DFT results

In7AlSb8 (Pmm2) / DFT-PBEsol / volume 26.2 Å³/atom
Rb3InO3 (C2/m) / r2SCAN shifted to the HSE06 gap / onset of direct absorption at 1 per μm 3.54 eV / theoretical onset above band gap 0.13 eV / onset of direct absorption at 10 per μm 4.16 eV / direct absorption at 589 nm 0.00 per μm / efficiency of an ideal solar cell 0.5 μm thick by direct absorption 1.1 %
α-Pt2Si(101) deposited on olivine-type Ca2GeO4(101) / r2SCAN+rVV10 (remark: this method failed a lab check: work of separation) / work of separation 1.14 J/m²
ThIn3 (Pm-3m) / DFT-r2SCAN / field gradient Vzz (Th) 0.00 ×10²¹ V/m² / field gradient Vzz (In) 14.6 ×10²¹ V/m² / field gradient's asymmetry (In) 0.00 / quadrupole coupling size (In) 272 MHz / highest NQR line (In) 45.3 MHz
tetragonal CrMnCu6 intermetallic (P4/mmm, No. 123) / PET-OMat-S (machine-learned potential) (remark: not the ground state) / volume 12.6 Å³/atom
K3Cu3Ta2S8 (C2/c) / r2SCAN+rVV10 / bulk modulus 21 GPa
hexagonal La6FeAl2 intermetallic (P-62m, No. 189) / r2SCAN + spin-orbit coupling / magnetic anisotropy constant 0.037 MJ/m³ / magnetic anisotropy energy 0.064 meV per magnetic atom
TaW2Mo (Fm-3m) / DFT-r2SCAN / density 16.47 g/cm³ / energy above competing phases 53 meV/atom / cohesive energy 7.45 eV/atom / states at Fermi level 0.42 per eV per atom
rhombohedral PbZnTe2 (lead zinc telluride) (R3m, No. 160), temperature: 600, bands: hse06, carriers: holes, doping: 19 / strained cells' levels (r2SCAN, without spin-orbit coupling) / holes' deformation potential 2.3 eV
Y4N2S3 (Pnnm) / r2SCAN shifted to the HSE06 gap / theoretical onset above band gap 0.48 eV / onset of direct absorption at 10 per μm 3.55 eV / direct absorption at 589 nm 0.00 per μm / efficiency of an ideal solar cell 0.5 μm thick by direct absorption 7.7 %
Y3NiAlS7 (P63) / r2SCAN and HSE06 / static dielectric constant 14.7
monoclinic Cs3Ce2AcTe6 (cesium cerium actinium telluride) (C2/m, No. 12) / r2SCAN+rVV10 shifted to the HSE06 gap / theoretical onset above band gap 1.30 eV / onset of direct absorption at 10 per μm 3.98 eV / direct absorption at 589 nm 0.00 per μm / efficiency of an ideal solar cell 0.5 μm thick by direct absorption 2.4 %